Task: estimate the r2SCAN result for tetragonal PdMnYGe$_{2}$ in I-4m2.
Answer: calculated bandgap 0.00 eV